Simulation summary

Compound, Space group, Functional, Result
CsCrSO6, P312, r2SCAN, cell volume V 131.0 Å³; number of atoms in the cell 9
As2Te2Se, R-3m, r²SCAN+rVV10, "cell volume V (hexagonal axes, 15 atoms) 400.1 Å³"